Calculated properties

* Ca3Sb4Sr2 (space group P21/c): r²SCAN+rVV10 electron mass (along b) 0.48 m_e, electron mass (at 2° from c) 0.55 m_e, electron mass (at 2° from the normal to the bc plane) 8.7 m_e
* La5TaN6 (space group C2/m): HSE theoretical band gap 0.00 eV
* CuO2Ti4 (space group Cmcm): r²SCAN states at the Fermi level 0.55 per eV per atom
* Mg3N4W (space group Pmn21), point defect Mg_W: HSE transition level above valence band (+3/+2) 0.58 eV, transition level below conduction band (+3/+2) 4.25 eV, transition level above valence band (-1/-2) 2.46 eV, transition level below conduction band (-1/-2) 2.37 eV, transition level above valence band (-2/-3) 2.79 eV, transition level below conduction band (-2/-3) 2.04 eV
* In2PSr6 (space group P21/c): r²SCAN magnetic moment 0.10 μB/atom
* ordered Cs0.5Rb1.5HgSn (space group Pm): r²SCAN electrons per atom (filled shells, Sn 5s) 1.7, band centre from the valence band top (filled shells, Sn 5s) -6.39 eV, electrons per atom (filled shells, Sn 5p) 3.8, band centre from the valence band top (filled shells, Sn 5p) -1.11 eV
* Ca2AuCu3 (space group Cm): HSEsol+SOC theoretical band gap 0.00 eV
* Ga4O8Si (space group C2/m), point defect O_i: r²SCAN with HSE06 band edges zero phonon line (hole capture at charge -1) 2.31 eV, classical barrier to nonradiative capture (hole capture at charge -1) 0.01 eV
* ordered AgInTe0.5Se1.5 (space group C2): r²SCAN+rVV10 (remark: without LO-TO splitting) highest zone-center phonon 208 cm-1
* Ge3Ti4V (space group P-31m), double counting: fixed, bands: r2scan, kelvin: 600: r²SCAN+DMFT at 600 K with a fixed double counting magnetic ions' share of the states at the poorer edge of the gap by DMFT, taken as 0 if there is no gap or a wide band sets it 0.00 %
* Ag2BaGeSSe3 (space group P1): r²SCAN and r²SCAN+rVV10 electronic permittivity 6.82, ionic permittivity 5.28, refractive index 2.61, birefringence 0.241, reflectance below the gap 0.199, electronic polarisability 32.3 Å³ per formula unit
* AlCu2SSe2 (space group Cc): r²SCAN (remark: without LO-TO splitting) highest zone-center phonon 403 cm-1
* O10Si3SrY2 (space group P-1), point defect H_i: r²SCAN with HSE06 band edges transition level above valence band (+1/-1) 4.45 eV, transition level below conduction band (+1/-1) 2.37 eV
* Sr4Ir0.5Pd0.5O6 (space group R-3c), random alloy: r²SCAN mean sizes of spin moments in atomic spheres (Ir) 0.47 μB
* As4Cs4SiTi (space group I222): r²SCAN+rVV10 volume 35.3 Å³/atom
* Fe3Co4Ge (space group P4/mmm): HSE formation energy -0.41 eV/atom